At the r2SCAN meta-GGA level, Cu2HfGe (#63) shows an interband imaginary permittivity ε″ at 0.5 eV of 20, an interband imaginary permittivity ε″ at 0.75 eV of 26, an interband imaginary permittivity ε″ at 1 eV of 25, an interband imaginary permittivity ε″ at 1.25 eV of 25, an interband imaginary permittivity ε″ at 1.5 eV of 24 and an interband imaginary permittivity ε″ at 2 eV of 23. At the r2SCAN meta-GGA level, LaRh3 (#194) shows an interband imaginary permittivity ε″ at 3 eV of 17 and an interband imaginary permittivity ε″ at 5 eV of 8.8. According to r2SCAN meta-GGA, Sc5MgCo4 (#123) has an interband imaginary permittivity ε″ at 3 eV of 15 and an interband imaginary permittivity ε″ at 5 eV of 9.0. At the r2SCAN meta-GGA level, ZrRuSi (#62) shows an interband imaginary permittivity ε″ at 0.5 eV of 37, an interband imaginary permittivity ε″ at 0.75 eV of 37, an interband imaginary permittivity ε″ at 1 eV of 28, an interband imaginary permittivity ε″ at 1.25 eV of 25, an interband imaginary permittivity ε″ at 1.5 eV of 23 and an interband imaginary permittivity ε″ at 2 eV of 22. At the r2SCAN meta-GGA level, LaZrSn (#129) shows an interband imaginary permittivity ε″ at 0.5 eV of 17, an interband imaginary permittivity ε″ at 0.75 eV of 18, an interband imaginary permittivity ε″ at 1 eV of 17, an interband imaginary permittivity ε″ at 1.25 eV of 19, an interband imaginary permittivity ε″ at 1.5 eV of 16 and an interband imaginary permittivity ε″ at 2 eV of 19. At the r2SCAN meta-GGA level, La2YAg2 (P4/mbm) shows an interband imaginary permittivity ε″ at 3 eV of 6.6 and an interband imaginary permittivity ε″ at 5 eV of 4.0. At the r2SCAN meta-GGA level, Nb10Sn3Ge3 (#42) shows an interband imaginary permittivity ε″ at 3 eV of 15 and an interband imaginary permittivity ε″ at 5 eV of 9.8. At the r2SCAN meta-GGA level, LaRh2Al2 (P4/nmm) shows an interband imaginary permittivity ε″ at 0.5 eV of 56, an interband imaginary permittivity ε″ at 0.75 eV of 51, an interband imaginary permittivity ε″ at 1 eV of 40, an interband imaginary permittivity ε″ at 1.25 eV of 30, an interband imaginary permittivity ε″ at 1.5 eV of 25 and an interband imaginary permittivity ε″ at 2 eV of 19. According to r2SCAN meta-GGA, SrMg2InGa (I4mm) has an interband imaginary permittivity ε″ at 0.5 eV of 26, an interband imaginary permittivity ε″ at 0.75 eV of 15, an interband imaginary permittivity ε″ at 1 eV of 13, an interband imaginary permittivity ε″ at 1.25 eV of 11, an interband imaginary permittivity ε″ at 1.5 eV of 21 and an interband imaginary permittivity ε″ at 2 eV of 20. According to r2SCAN meta-GGA, Dy2Al3Ge4 (#64) has an interband imaginary permittivity ε″ at 0.5 eV of 46, an interband imaginary permittivity ε″ at 0.75 eV of 38, an interband imaginary permittivity ε″ at 1 eV of 42, an interband imaginary permittivity ε″ at 1.25 eV of 44, an interband imaginary permittivity ε″ at 1.5 eV of 43 and an interband imaginary permittivity ε″ at 2 eV of 35. At the r2SCAN meta-GGA level, Fe8Si (I4/mmm) shows an interband imaginary permittivity ε″ at 0.5 eV of 80, an interband imaginary permittivity ε″ at 0.75 eV of 46, an interband imaginary permittivity ε″ at 1 eV of 34, an interband imaginary permittivity ε″ at 1.25 eV of 28, an interband imaginary permittivity ε″ at 1.5 eV of 23 and an interband imaginary permittivity ε″ at 2 eV of 19. At the r2SCAN meta-GGA level, Sc5In2Bi (#140) shows an interband imaginary permittivity ε″ at 0.5 eV of 46, an interband imaginary permittivity ε″ at 0.75 eV of 26, an interband imaginary permittivity ε″ at 1 eV of 30, an interband imaginary permittivity ε″ at 1.25 eV of 31, an interband imaginary permittivity ε″ at 1.5 eV of 24 and an interband imaginary permittivity ε″ at 2 eV of 15.